According to r²SCAN, Pd₃CuSe₆ (space group R3) has an a of 6.432 Å and a lattice constant c of 16.76 Å.
According to HSE06, K₃Cu₃W₂S₇ (space group P2₁) has a calculated Eg (direct) of 0.65 eV and a calculated band gap with SOC of 0.61 eV.
At the r2SCAN with HSE06 band edges level, Li vacancy in LiCa7Ge3H3 (space group Pnma) (in the growth that favours it most) (remark: further charges may be stable) shows an E_f(q = +1, EF = E_VBM) of 1.09 eV and an E_f(q = -1, EF = E_VBM) of 0.99 eV.
According to r2SCAN+rVV10, C₄H₁₂N₂O₁₃Sr₂ (space group P1̄) has a C44 of 8.2 GPa, a C55 of 15.1 GPa, a C66 of 8.9 GPa, a C14 of -2.7 GPa, a C15 of 2.8 GPa and a C16 of 0.5 GPa.
According to HSE06, C9H14BrCl3 (space group P-1) has a calculated Eg (direct) of 5.53 eV and a calculated band gap with SOC of 5.45 eV.
According to r²SCAN, CaAlF₆ (space group Fm3̄m) has a formation energy of -3.39 eV per atom.
According to r²SCAN, Sr2Bi2MgTi3O12 (space group C2) has a mean atomic volume of 12.3 Å^3/atom.
At the r2SCAN+rVV10 level, ZnInAlTe₂Se₂ (space group P1) (evaluated at temperature T = 300 K) shows a frequency at 50% cumulative lattice thermal conductivity for 100 nm grains of 41 cm-1 and a frequency at 90% cumulative lattice thermal conductivity for 100 nm grains of 77 cm-1.
At the MACE-MPA-0+D3(BJ) (machine-learned potential) level, CuAgO₃ (space group P2) (superlattice with a 2 + 2 repeat) shows an arithmetic mean of the Voigt and Reuss shear moduli of 32.38 GPa, a Hill Young's modulus EH of 86.12 GPa, a νH of 0.330, a longitudinal wave velocity of the polycrystalline aggregate of 4.476 km s⁻¹, a polycrystalline transverse sound velocity of 2.255 km s⁻¹ and a θD from elastic constants of 334.1 K.
According to DD-RSH-CAM, antimony on the germanium site in Na₄GeO₄ (space group P1̄) has a transition level ε(+/0) measured from the VBM of 5.50 eV, a donor ionization energy (+/0) of 1.88 eV, an acceptor ionization energy (0/−) of 5.58 eV and a transition level ε(0/−) measured down from the CBM of 1.80 eV.
At the r²SCAN level, Mn7ZnN2 (space group P4/mmm) shows a formation energy of -0.36 eV per atom.
According to r²SCAN, MgP (space group P4₂/mnm) has a high-frequency relative permittivity of 6.64, an ionic dielectric constant ε_ion of 2.83, an optical index n of 2.58, a linear birefringence of 0.065, a reflectivity below the band gap of 0.194 and an electronic polarisability of 7.03 Å³ per formula unit.
According to r²SCAN, CrPt2Cu (space group I4/mmm) has a plasma frequency ωp of 2.79 eV, a vF,rms of 3.43 ×10⁵ m/s, a ρ·λ of 25.5 ×10⁻¹⁶ Ω m², a lowest plasma frequency ωp of 1.94 eV, a maximum plasma energy ħω_p of 3.13 eV and a resistivity scaling figure of merit ρλ for the best axis of 21.1 ×10⁻¹⁶ Ω m².
At the r2SCAN+rVV10 level, K2AcNpSe4 (space group P2/m) shows a Np-site μ_spin magnitude (incl. SOC) of 3.63 μB.
At the GGA-PBEsol level, Ir₂PtAl₄ (space group R3̄m) shows a bulk modulus of 192 GPa.
At the r²SCAN level, YNi₂Zn₉ (space group I4₁/amd) shows a formation energy of -0.29 eV per atom.
At the r2SCAN+D4 level, ordered Sb₂Te₀.₅S₂.₅ (space group Pmc2₁) shows a net magnetization of 0.00 μB per atom.
According to r2SCAN+rVV10, Y₃AuSe₂ (space group Immm) has a CIE L* of 69, an a* of -6, a b* value of 13 and a chroma (C*ab) of 14.
According to r2SCAN shifted to the HSE06 gap, Sr₃TeO₆ (space group P2₁/c) has a direct absorption onset at α = 1 μm⁻¹ of 5.78 eV, a calculated absorption onset relative to the band gap of 0.63 eV, a direct absorption onset at α = 10 μm⁻¹ of 6.13 eV, a direct-transition absorption coefficient α(589 nm) of 0.00 per μm and a maximum theoretical PV efficiency for a 0.5-micrometer-thick absorber (direct absorption only) of 0.0 %.
At the r²SCAN level, Ca₂NiZn (space group P2₁/m) shows a C11 of 59.1 GPa, a C12 of 29.1 GPa, a C13 of 23.1 GPa, a C22 of 68.8 GPa, a C23 of 29.7 GPa and a C33 of 61.4 GPa.
According to r²SCAN, SrFe₂C₂ (space group I4/mmm) has a total solar absorptance of an opaque surface of 55 %, a T_lum (film thickness 10 nm) of 40 %, a width of the hyperbolic frequency range of 0.00 eV and an average interband ε₂ between 800 and 2500 nm of 27.
According to r2SCAN+rVV10, NaTlCuBr₃ (space group P2₁/m) has an electron effective mass along b of 0.42 m0, a me* at 3° from the ab-plane normal of 0.45 m0 and an effective electron mass at 3° to the a direction of 1.7 m0.
According to the learned potential PET-MAD, at its own relaxed structure and not DFT's, Sr₃CaZrO₆ (space group R3̄c) has a volume V after geometry optimisation with a machine-learned force field of 15.30 Å^3/atom, an E_f (MLIP energies, MLIP-relaxed geometries) of -3.272 eV per atom and a machine-learned force field energy above the hull of competing phases at MLFF-optimised geometries of 45 meV atom⁻¹.
At the r²SCAN level, RbOH (space group P2₁/m) shows a B/G ratio of 2.18, a longitudinal sound velocity vL of 3.14 km s⁻¹, a shear wave velocity of 1.67 km s⁻¹, a mean acoustic wave velocity of 1.87 km s⁻¹, a TD of 217 K and a minimum phonon thermal conductivity of 0.55 W m-1 K-1.